{"compound": "LaBiOSe2", "space_group": "P4/nmm, #129", "method": "r²SCAN+rVV10", "remark": "has imaginary modes", "most negative phonon frequency [cm^-1]": -21, "frequency of the highest phonon mode [cm^-1]": 526, "highest longitudinal-optic mode frequency at the Brillouin zone centre [cm^-1]": 526}
{"compound": "K3Ca(CO3)(PO4)", "space_group": "P21/m, #11", "method": "r²SCAN", "remark": "has imaginary modes", "most negative phonon frequency [cm^-1]": -32, "frequency of the highest phonon mode [cm^-1]": 1540, "highest longitudinal-optic mode frequency at the Brillouin zone centre [cm^-1]": 1540}
{"compound": "SrRhF5", "space_group": "C2/c", "method": "r²SCAN", "remark": "has imaginary modes", "most negative phonon frequency [cm^-1]": -39, "frequency of the highest phonon mode [cm^-1]": 643, "highest longitudinal-optic mode frequency at the Brillouin zone centre [cm^-1]": 643}
{"compound": "CaAgAlF6", "space_group": "P-31c, #163", "method": "r²SCAN", "remark": "has imaginary modes", "most negative phonon frequency [cm^-1]": -29, "frequency of the highest phonon mode [cm^-1]": 663, "highest longitudinal-optic mode frequency at the Brillouin zone centre [cm^-1]": 663}
{"compound": "KMoO(PO4)Cl", "space_group": "P4/nmm, #129", "method": "r²SCAN+U", "remark": "has imaginary modes", "most negative phonon frequency [cm^-1]": -29, "frequency of the highest phonon mode [cm^-1]": 1175, "highest longitudinal-optic mode frequency at the Brillouin zone centre [cm^-1]": 1175}
{"compound": "AsS5F", "space_group": "P1, #1", "method": "r²SCAN+rVV10", "remark": "has imaginary modes", "most negative phonon frequency [cm^-1]": -33, "frequency of the highest phonon mode [cm^-1]": 602, "highest longitudinal-optic mode frequency at the Brillouin zone centre [cm^-1]": 573}
{"compound": "La6Ti2O5S8", "space_group": "P21/m, #11", "method": "r²SCAN", "remark": "has imaginary modes", "most negative phonon frequency [cm^-1]": -292, "frequency of the highest phonon mode [cm^-1]": 731, "highest longitudinal-optic mode frequency at the Brillouin zone centre [cm^-1]": 720}
{"compound": "La2AgCuO2Se2", "space_group": "P-4m2", "method": "r²SCAN", "remark": "has imaginary modes", "most negative phonon frequency [cm^-1]": -27, "frequency of the highest phonon mode [cm^-1]": 532, "highest longitudinal-optic mode frequency at the Brillouin zone centre [cm^-1]": 532}
{"compound": "SrTiO3", "space_group": "R-3, #148", "method": "r²SCAN", "remark": "has imaginary modes", "most negative phonon frequency [cm^-1]": -48, "frequency of the highest phonon mode [cm^-1]": 753, "highest longitudinal-optic mode frequency at the Brillouin zone centre [cm^-1]": 753}
{"compound": "BaTiO3", "space_group": "P-3m1, #164", "method": "r²SCAN", "remark": "has imaginary modes", "most negative phonon frequency [cm^-1]": -162, "frequency of the highest phonon mode [cm^-1]": 767, "highest longitudinal-optic mode frequency at the Brillouin zone centre [cm^-1]": 766}
{"compound": "MgGe2O5", "space_group": "C2/c, #15", "method": "r²SCAN", "remark": "has imaginary modes", "most negative phonon frequency [cm^-1]": -156, "frequency of the highest phonon mode [cm^-1]": 911, "highest longitudinal-optic mode frequency at the Brillouin zone centre [cm^-1]": 908}
{"compound": "BaTeO3", "space_group": "P21/m, #11", "method": "r²SCAN", "remark": "has imaginary modes", "most negative phonon frequency [cm^-1]": -37, "frequency of the highest phonon mode [cm^-1]": 763, "highest longitudinal-optic mode frequency at the Brillouin zone centre [cm^-1]": 763}